r²SCAN+rVV10 run on orthorhombic copper germanium selenide finished: cell volume = 255.1 Å³, number of atoms in the cell = 12
r²SCAN+rVV10 run on C₁₂H₃₀N₂O₁₄ (P1̄) finished: cell volume = 469.2 Å³, number of atoms in the cell = 58
HSE06 run on CsNa2Sb (Fm-3m) finished: volume of the unit cell = 525.2 Å³, number of formula units Z = 4, volume per atom = 32.83 Å³
PET-OMat-S (machine-learned potential) run on rock-salt magnesium selenide finished: unit-cell volume = 167.0 Å³, number of formula units Z = 4
PET-OMAD-S (machine-learned potential) run on tungsten (W) (Im3̄m) finished: unit-cell volume = 31.41 Å³, number of atoms in the cell = 2
PBEsol run on ordered Ge₀.₅Si₀.₅O₂ (Imm2) finished: unit cell volume (24 atoms) = 455.9 Å³
MACE-MPA-0 (machine-learned potential) run on Ca₂LiGa₃Al₄ (P4̄m2) finished: cell volume V (10 atoms) = 200.9 Å³, volume per atom = 20.09 Å³
GFN1-xTB (tight binding) run on GaAl₃BAs₅ (R3m) finished: unit cell volume (hexagonal axes, Z = 3) = 612.2 Å³
r2SCAN run on CaBi₂S₂F₄ (I4/mmm) finished: unit cell volume = 295.9 Å³, number of atoms in the cell = 18, volume per atom = 16.44 Å³
r2SCAN run on Zr3Ti3N (P1) finished: conventional cell volume (Z = 1) = 126.5 Å³, volume per atom = 18.08 Å³
PET-OMat-S (machine-learned potential) run on InHf₄N₄ (I4/m) finished: cell volume V = 257.5 Å³, number of formula units Z = 2
r²SCAN+U run on Fe₂₃O₂₅ (P1̄) finished: volume of the unit cell (48 atoms) = 496.3 Å³
r²SCAN+U run on Sr₂MnNbO₆ (I4/m) finished: cell volume = 250.0 Å³, number of atoms in the cell = 20
LAK run on SbF3 (Ama2) finished: conventional cell volume (16 atoms) = 258.1 Å³, volume per atom = 16.13 Å³
PBEsol run on B33 CuZr finished: cell volume (8 atoms) = 135.3 Å³
MACE-MPA-0 (machine-learned potential) run on LaSc₃Co₄Ge₂Si₂ (I4mm) (remark: doubtful: it relaxed to a cell whose proportions differ from the given one's by over 8%) finished: unit cell volume (24 atoms) = 409.1 Å³
PBEsol run on CdAu₂Sn (Pm) finished: unit cell volume = 81.14 Å³, number of formula units Z = 1, volume per atom = 20.28 Å³
PBE run on ScCo6Ge6 (P6/mmm) finished: conventional cell volume = 171.7 Å³, number of atoms in the cell = 13, volume per atom = 13.21 Å³
PET-OMat-S (machine-learned potential) run on In₂CN (R3̄m) finished: unit-cell volume (hexagonal axes) = 162.8 Å³, number of atoms in the cell = 12
r2SCAN run on Ra₃Ba (Pm3̄m) finished: unit cell volume = 289.6 Å³, number of atoms in the cell = 4
PBE run on MgHfOs₂C₄ (P4mm) finished: volume of the conventional unit cell = 97.10 Å³, number of formula units Z = 1
r²SCAN+rVV10 run on CsBiBeS₃ (P2₁/m) finished: cell volume V (Z = 2) = 336.0 Å³
MACE-MPA-0 (machine-learned potential) run on zirconium silicate (ZrSiO₄) (Pmc2₁) finished: volume of the conventional unit cell = 135.5 Å³, number of atoms in the cell = 12
rVV10 run on NbWSe4 (P-6m2) finished: cell volume V = 132.8 Å³, number of atoms in the cell = 6, volume per atom = 22.13 Å³